Task: estimate the r2SCAN+rVV10 result for Ag8Hg16In7RuSe32 (P1) (remark: the magnetic order is undecided).
Answer: magnetic moment 0.00 μB/formula unit

Q: What does HSE06 give for MnCo2Pb (Fm-3m)?
A: The magnetic moment is 8.10 μB/formula unit.

Task: estimate the r2SCAN result for TaGa₂O₅ (#7).
Answer: magnetic moment 0.00 μB/formula unit

Task: estimate the r2SCAN result for CsNbNF3 (C2/m).
Answer: magnetic moment 0.00 μB/formula unit

Q: What does r2SCAN give for GaTaC (#129)?
A: The magnetic moment is 0.00 μB/formula unit.

Q: What does r2SCAN give for VSr₂N₃ (#15)?
A: The magnetic moment is 0.00 μB/formula unit.

Q: What does r2SCAN give for Rh₆MnTi₅ (#10)?
A: The magnetic moment is 0.00 μB/formula unit.

Q: What does r2SCAN give for CuBaO₂ (#51) (remark: another spin order may be lower)?
A: The magnetic moment is 0.98 μB/formula unit.

Task: estimate the r2SCAN result for SnTa₃H₂ (#155).
Answer: magnetic moment 0.00 μB/formula unit

Q: What does r2SCAN give for Ga₄In₂O₉ (#193)?
A: The magnetic moment is 0.00 μB/formula unit.

Q: What does r2SCAN give for BaRhPdAs2 (I-4m2)?
A: The magnetic moment is 0.00 μB/formula unit.

Task: estimate the HSE06 result for GdFeO3 (Pnma) (remark: in its own antiferromagnetic order).
Answer: magnetic moment 0.00 μB/formula unit

Task: estimate the r2SCAN result for RbTl7Mn2O6 (C2/m).
Answer: magnetic moment 0.00 μB/formula unit

Q: What does HSE06 give for MgZnS2 (Pna21)?
A: The magnetic moment is 0.00 μB/formula unit.

Task: estimate the HSE06 result for Al₂CaP₂ (#194).
Answer: magnetic moment 0.00 μB/formula unit

Task: estimate the r2SCAN+rVV10 result for delafossite CuAlO2 (R-3m).
Answer: magnetic moment 0.00 μB/formula unit

Task: estimate the r2SCAN result for MgRh3O6 (P2/m).
Answer: magnetic moment 0.38 μB/formula unit

Q: What does LDA give for Co₂BC₃ (#69) (remark: doubtful)?
A: The magnetic moment is 0.00 μB/formula unit.

Q: What does r2SCAN+rVV10 give for Ca₁₂P₅N₂ (#12)?
A: The magnetic moment is 2.91 μB/formula unit.

Q: What does optB88-vdW give for Co3Ni2AgIn2 (R3m) (remark: another spin order may be lower)?
A: The magnetic moment is 4.61 μB/formula unit.

Task: estimate the r2SCAN result for CeAc2UN4 (P2/m).
Answer: magnetic moment 0.00 μB/formula unit

Task: estimate the r2SCAN result for Hf₆CoN₄ (#63).
Answer: magnetic moment 0.00 μB/formula unit

Q: What does PBEsol give for Sn₂Hf₆C (#225)?
A: The magnetic moment is 0.00 μB/formula unit.

Q: What does r2SCAN give for PbInTi₈ (#83)?
A: The magnetic moment is 0.00 μB/formula unit.